When tetragonal Ba2CuS2Br2 (space group I4/mmm) is calculated with r2SCAN+rVV10, the nearest neighbours (Cu–S) is 2.32 Å, the nearest neighbours (Ba–S) is 3.16 Å and the nearest neighbours (Cu–Br) is 3.25 Å. We ran r2SCAN+rVV10 on trigonal Nd2GeCl2 (space group P-3m1) and found that its nearest neighbours (Nd–Cl) is 2.90 Å and its nearest neighbours (Nd–Ge) is 2.97 Å.